Within r2SCAN + SOC, electrons in the conduction band of Bi1 La3 Te3 (space group R-3) (remark: The undoped crystal's own electrons and holes change the coefficient by 10 μV/K or more up to 10¹⁹ per cm³ at 600 K and up to 10²⁰ at 900 K, and the second set's often at heavier doping and lower temperature too. Those values hang on the gap, and on giving electrons and holes the same relaxation time. r2SCAN usually makes a gap too narrow. HSE06 gives these bands a gap of 0.49 eV) is found to have a peak τ-scaled power factor σS²/τ at 300 K of 5.0 ×10¹⁰ W/(m K² s), a peak τ-scaled power factor σS²/τ at 600 K of 14 ×10¹⁰ W/(m K² s) and a peak τ-scaled power factor σS²/τ at 900 K of 20 ×10¹⁰ W/(m K² s). Within HSE06 + SOC, p-type transport in TlClO4 (thallium(I) perchlorate) (space group Pnma) is found to have a peak τ-scaled power factor σS²/τ at 300 K of 8.3 ×10¹⁰ W/(m K² s), a peak τ-scaled power factor σS²/τ at 600 K of 17 ×10¹⁰ W/(m K² s) and a peak τ-scaled power factor σS²/τ at 900 K of 25 ×10¹⁰ W/(m K² s). Within HSE06 + SOC, electrons in the conduction band of ordered Mg0.125Zn0.875Se (space group F-43m) is found to have a peak τ-scaled power factor σS²/τ at 300 K of 1.5 ×10¹⁰ W/(m K² s), a peak τ-scaled power factor σS²/τ at 600 K of 4.2 ×10¹⁰ W/(m K² s) and a peak τ-scaled power factor σS²/τ at 900 K of 7.4 ×10¹⁰ W/(m K² s). Within HSE06 + SOC, holes in Cu2BeSiSe4 (space group I-42m) is found to have a largest ratio of power factor to scattering time at 300 K with a thermopower of at least 100 μV/K in magnitude of 8.0 ×10¹⁰ W/(m K² s) and a largest ratio of power factor to scattering time at 600 K with a thermopower of at least 100 μV/K in magnitude of 31 ×10¹⁰ W/(m K² s).